First-principles data

| Compound | Space group | Case | Functional | Remark | Result |
|---|---|---|---|---|---|
| RbNaMgO2 | C2/c | - | MVS | - | theoretical band gap 3.87 eV |
| orthorhombic strontium gold neptunium telluride (SrAuNpTe$_3$) | Cmcm | - | r2SCAN+rVV10 | - | V/N 31.1 Å3/atom |
| orthorhombic calcium magnesium silicide | Pnma | Si monovacancy | HSE06 | further charges may be stable | E(2+/+) - E$_{VBM}$ 0.24 eV; E$_{CBM}$ - E(2+/+) 0.05 eV; E(+/0) - E$_{VBM}$ 0.28 eV; E$_{CBM}$ - E(+/0) 0.01 eV |
| tetragonal manganese palladium arsenide (MnPd$_7$As$_2$) | I4/mmm | - | r2SCAN | - | Mn magnetic moment 4.29 Bohr magnetons |
| orthorhombic magnesium platinum germanide (MgPtGe$_2$) | Cmcm | - | r2SCAN | - | Pt–Ge nearest-neighbor distance 2.61 angstrom; Mg–Pt nearest-neighbor distance 2.68 angstrom |
| monoclinic sodium europium niobium phosphide (Na$_5$EuNbP$_4$) | Cc | - | HSE06 | - | theoretical min. direct gap 1.47 eV |
| tetragonal palladium arsenide (Pd$_4$As) | P$\bar{4}$2$_1$c | - | r2SCAN | - | intraband plasma frequency 3.41 eV; rms band velocity at the Fermi level 3.78 ×10⁵ m/s; λ × ρ$_0$ 17.0 ×10⁻¹⁶ Ω m²; lowest plasma frequency ω$_p$ 2.38 eV; highest plasma frequency ω$_p$ in any direction 3.82 eV; resistivity × MFP along the best axis 14.0 ×10⁻¹⁶ Ω m² |
| LiNb3O8 | Cmcm | Nb on Li's site | r2SCAN with HSE06 band edges | further charges may be stable | spectral width of the emission at T = 300 K (h⁺ capture, initial q = +3) 0.67 eV |